[DFT-r2SCAN] NaMg4SbBi2 in P4/mmm: cell volume V (8 atoms) = 243.0 Å³
[HSE06+D3] Be3 Te4 Zn1 in Pmn2₁, #31: conventional cell volume (Z = 2) = 362.7 Å³, volume per atom = 22.67 Å³
[DFT-PBE] C2 Mo1 Ta1 in P4/mmm, #123: unit cell volume (4 atoms) = 43.32 Å³, volume per atom = 10.83 Å³
[MACE-MPA-0 (machine-learned potential)] Rh1 S1 Si1 in P2₁/c, #14: volume of the conventional unit cell = 191.7 Å³, number of formula units Z = 4
[DFT-PBE] As1 Li1 O4 Zn1 in I-4, #82: conventional cell volume = 188.6 Å³, number of formula units Z = 2, volume per atom = 13.47 Å³
[GFN1-xTB (tight binding)] Be4 Te5 Zn1 in I-4m2, #119: conventional cell volume (20 atoms) = 456.6 Å³
[DFT (LDA)] Sb2 Se1 in P4/nmm, #129: cell volume = 151.1 Å³, number of atoms in the cell = 6
[DFT-PBEsol] Co1 Ir1 Mn1 Sn1 in F-43m, #216: conventional cell volume (Z = 4) = 227.9 Å³, volume per atom = 14.25 Å³
[r2SCAN+D3(BJ)] ScCdInO4 in R3m: volume of the conventional unit cell (hexagonal axes, 21 atoms) = 285.8 Å³
[DFT-r2SCAN] Ba1 F1 Li1 Se1 in P4/nmm, #129: volume of the conventional unit cell (Z = 2) = 172.0 Å³
[DFT-PBEsol] Au1 N1 Sr1 in P4/nmm, #129: volume of the conventional unit cell = 109.9 Å³, number of atoms in the cell = 6
[r2SCAN+U] LiCrSi2O6 in C2/c: unit cell volume (Z = 4) = 408.4 Å³
[DFT-r2SCAN] Cs3 Se4 V1 in I-43m, #217: unit-cell volume (Z = 2) = 639.4 Å³, volume per atom = 39.96 Å³
[DFT-r2SCAN] NiZnGa4 in I4/mcm: cell volume (24 atoms) = 366.0 Å³
[DFT-r2SCAN] Bi2 Cd1 O6 Ti1 in R3, #146: conventional cell volume (hexagonal axes) = 415.2 Å³, number of atoms in the cell = 30
[DFT-r2SCAN] As1 F1 Mg1 Sr1 in P4/nmm, #129: cell volume (8 atoms) = 166.2 Å³
[DFT-r2SCAN] iseite (Mn₂Mo₃O₈): unit cell volume (26 atoms) = 297.2 Å³
[vdW-DF-C09] Mg2CdZnSe4 in Cm: unit cell volume = 419.3 Å³, number of formula units Z = 2
[DFT-PBEsol] Al2 As1 Ga3 P4 in R3m, #160: cell volume V (hexagonal axes) = 622.1 Å³, number of formula units Z = 3
[Buckingham (force field)] O2 Ti1 in P3₁21, #152: unit-cell volume = 192.6 Å³, number of formula units Z = 3
[EAM (force field)] Ni3 Ti5 in Im-3m, #229: unit cell volume = 242.4 Å³, number of atoms in the cell = 16
[DFT-r2SCAN] Sn4 Zr5 in P6₃/mcm, #193: unit cell volume = 401.9 Å³, number of atoms in the cell = 18
[DFT-PBEsol] Er1 Nb1 O2 in R-3m, #166: unit cell volume (hexagonal axes) = 141.0 Å³, number of formula units Z = 3
[DFT-PBEsol] Cs1 F4 O2 Os1 Rb1 in Cm, #8: cell volume V (Z = 2) = 317.7 Å³, volume per atom = 17.65 Å³
[DFT-r2SCAN] CuGaTeSe in I212121: unit-cell volume (16 atoms) = 392.3 Å³
[DFT-r2SCAN] Pd4 Sr2 Zn5 in Fmmm, #69: volume of the conventional unit cell (44 atoms) = 858.0 Å³, volume per atom = 19.50 Å³
[DFT-PBEsol] C5 Hf3 N1 Sc2 Y1 in P1, #1: unit cell volume (Z = 1) = 151.8 Å³, volume per atom = 12.65 Å³
[DFT-r2SCAN] Na2 Pd1 S2 in Cmc2₁, #36: volume of the unit cell (20 atoms) = 398.8 Å³
[DFT-r2SCAN] Heusler LiPd₂Ga in Fm-3m, #225: unit cell volume (16 atoms) = 216.2 Å³
[r2SCAN+D3(BJ)] C₂₀H₁₆Cl₄Cu₄N₄ in P-1, #2: volume of the unit cell (48 atoms) = 534.4 Å³, volume per atom = 11.13 Å³
[DFT-r2SCAN] Ca1 Hf6 Li18 Mg2 N24 Zr6 in P-3m1, #164: unit cell volume = 593.4 Å³, number of atoms in the cell = 57
[DFT-r2SCAN] Fe1 Si2 Zr2 in P4/mbm, #127: unit cell volume = 165.0 Å³, number of formula units Z = 2